According to r2SCAN, trigonal O6 Sb1 Ti1 Tl1 (P312) has a m*<sub>DOS</sub> (electrons) of 0.31 m_0, a conduction band effective density of states N<sub>c</sub> at 300 K of 4.4e+18 cm^-3, an energy difference between the first and second conduction bands of 1.42 eV, a hole mass of 3.8 m_0, a valence band DOS mass of 18 m_0 and an effective density of states at the valence band edge at 300 K of 1.9e+21 cm^-3.
At the r²SCAN+rVV10 level, triclinic Al2 Ge5 O13 (P-1) shows an average volume per atom of 9 A^3/atom.
At the r²SCAN+rVV10 with HSE06 band edges level, a Sb self-interstitial in zinc-blende gallium antimonide (defect formation energy minimized over growth conditions) shows a defect formation energy at mid-gap of 3.46 eV.
At the HSE06 level, cubic Cu3 Te4 W1 (P-43m) shows a calculated single-spin-channel band gap of 1.52 eV.
According to r²SCAN + spin-orbit coupling, electrons in SnTa3S6 (P63/mcm) (remark: The undoped crystal's own electrons and holes change the coefficient by 10 μV/K or more up to 10²¹ per cm³ at 300 K, up to 10²¹ at 600 K and up to 10²¹ at 900 K, and the second set's often at heavier doping and lower temperature too. Those values, of which some even have their sign reversed, hang on the overlap, and on giving electrons and holes the same relaxation time. r2SCAN can close a real gap. HSE06 gives these bands no gap) has a thermoelectric power (TEP) at 600 K with doping of 1e+18 per cubic centimetre of 22 μV/K, a thermoelectric power (TEP) at 600 K with doping of 1e+19 per cubic centimetre of 22 μV/K, a thermoelectric power (TEP) at 600 K with doping of 1e+20 per cubic centimetre of 23 μV/K and a thermoelectric power (TEP) at 600 K with doping of 1e+21 per cubic centimetre of 28 μV/K.
At the r²SCAN+rVV10 level, rhombohedral Np3 S8 Ti1 Tl3 (R-3m) shows a calculated band gap in the presence of spin-orbit coupling of 0.00 eV.
At the r2SCAN level, Ni2MnS4 (Imma) shows a distance between the nearest nickel and sulfur atoms of 2.18 Å and a distance between the nearest manganese and sulfur atoms of 2.36 Å.
At the r2SCAN level, monoclinic Er1 Na1 O2 (C2/c) (at 600 kelvin) shows a phonon frequency below which 50% of the heat is carried of 56 cm-1 and a phonon frequency below which 90% of the heat is carried of 190 cm-1.
According to HSE06, cubic I1 O1 Rb3 (Pm-3m) has a bulk modulus calculated with the HSE06 hybrid functional of 18 GPa, a HSE06 shear modulus G of 11 GPa and a HSE06 Young's modulus of 28 GPa.
At the r2SCAN level, monoclinic B1 H1 O3 Yb1 (P2<sub>1</sub>/c) shows a reflectance (λ = 450 nm) of 9 %, a reflectance (λ = 550 nm) of 12 %, a reflectance (λ = 633 nm) of 13 % and a reflectance (λ = 650 nm) of 16 %.
At the HSE06 level, Rb2W3O9(TeO3) (P31c) shows a calculated band gap of 4.1 eV.
At the r2SCAN level, orthorhombic Ca3 In3 Zn8 (Immm) shows a plasma energy of 4.68 eV, a root-mean-square Fermi velocity of 6.56 ×10⁵ m/s, a resistivity–mean free path product (ρλ) of 16.1 ×10⁻¹⁶ Ω m², a minimum plasma frequency of 4.14 eV, a largest intraband plasma frequency of 5.51 eV and a figure of merit ρλ along the optimal transport axis of 11.8 ×10⁻¹⁶ Ω m².
At the r2SCAN level, tetragonal Ni4 Ta1 Zn3 (P4/mmm) shows a lightness (L*) of 80, a CIELAB a* of -1, a CIE 1976 b* coordinate of 9 and a CIELAB chroma C* of 9.
According to r2SCAN, orthorhombic In1 La1 Mg1 (Imma) has an ε<sub>2</sub>^inter(0.5 eV) of 43, an ε<sub>2</sub>^inter(0.75 eV) of 51, an ε<sub>2</sub>^inter(1 eV) of 39, an ε<sub>2</sub>^inter(1.25 eV) of 36, an ε<sub>2</sub>^inter(1.5 eV) of 33 and an ε<sub>2</sub>^inter(2 eV) of 22.
At the r²SCAN+rVV10 level, the (110) surface plane of orthorhombic Bi3 In1 S6 (Cmc2<sub>1</sub>) (outermost layer S, subsurface Bi) shows a filled surface-state level above E<sub>v</sub> of 0.15 eV and a mean tensile surface stress (τ<sub>11</sub> + τ<sub>22</sub>)/2 of 0.0 N/m.
According to PET-MAD-S 1.6 (machine-learned potential), orthorhombic Ag1 Au2 Ge1 Sr1 (Imm2) (remark: without LO-TO splitting) has a highest phonon wavenumber at q = 0 (without LO–TO splitting) of 211 cm-1.